- SnGe2 (P-3m1): GFN1-xTB (tight binding) unit cell volume 162.2 Å³, number of atoms in the cell 6
- CaCN2 (R-3m): DFT-PBEsol unit cell volume (hexagonal axes, Z = 3) 171.2 Å³
- SnCd2GeP4 (I-4): PET-MAD-S 1.6 (machine-learned potential) unit cell volume (16 atoms) 383.7 Å³, volume per atom 23.98 Å³
- VTaO5 (Pmn21): PET-OMAD-S+D3(BJ) (machine-learned potential) unit cell volume 178.1 Å³, number of atoms in the cell 14